First-principles data

BeO (Fm-3m) by GGA-PBEsol -> energy relative to zinc blende 423.6 meV/atom